Calculated properties

At the r2SCAN level, tetragonal Ag6 Sc1 Si2 (P4/mmm) shows an average atomic basin volume of scandium from Bader analysis of 12.6 Å³, an average atomic basin volume of silver from Bader analysis of 17.8 Å³ and an average atomic basin volume of silicon from Bader analysis of 18.6 Å³.
According to r2SCAN, BaBiNbO6 (P-31c) has an electron effective mass in the ab plane of 0.47 m0 and a m_e* along c of 19 m0.
At the r2SCAN+rVV10 level, monoclinic C7HClKNO4 (P21/c) shows an effective mass of electrons of 5.20 m0.
At the r2SCAN level, orthorhombic potassium lead copper hexanitrite (Fmmm) shows a calculated lowest direct bandgap of 0.50 eV and a calculated electronic band gap E_g with SOC included of 0.36 eV.
According to r2SCAN, orthorhombic In4 Pd2 Tm5 (Pbam) (remark: metallic, and in good metals electrons carry most of the heat) has a K/μ of 1.91, a longitudinal speed of sound of 3.65 km/s, a transverse elastic wave velocity v_t of 2.03 km/s, an average sound velocity of 2.26 km/s, a Debye temperature (Θ_D) of 236 K and a κ_min of 0.53 W/m-K.
According to r2SCAN, Cr3Rh5 (Amm2) has a total magnetic moment per atom of 0.22 Bohr magnetons per atom.
According to r2SCAN, Sc2Pt2Ga (Immm) has an average interband ε₂ between 800 and 2500 nm of 25.
At the r2SCAN level, orthorhombic Ca1 Cu1 Pt1 Y1 (Amm2) shows a bulk modulus B_0 of 69 GPa.
At the r2SCAN+U level, CoMnCr2O6 (R3) shows a μ_0M of 0.72 T.
According to r2SCAN, RbZn2(BO3)Cl2 (R32) has a V_zz(O) of -6.24 ×10²¹ V/m², an O-site field-gradient asymmetry parameter of 0.92, an O NQCC (absolute value) of 3.86 MHz, a highest nuclear quadrupole resonance frequency of oxygen of 1.04 MHz, a V_zz(Cl) of 9.68 ×10²¹ V/m² and a Cl-site field-gradient asymmetry parameter of 0.00.
At the r2SCAN+rVV10 level, amorphous SiLaON (38.7 at.% Si, 2.9 at.% La, 11.7 at.% O and 46.7 at.% N) (remark: a learned potential made the glass) shows a density ρ of 3.325 g/cm3, a Young's modulus of 209.530 GPa, a mean coordination of the cations of 4.231, a mean bond length of 1.831 angstrom and a formation energy of -1.477 eV/atom.
According to mBEEF, a (10-10)-oriented surface of hexagonal Ce1 In1 Pd2 (P63/mmc) (4.0 Å thick film) has a WF of 3.35 eV.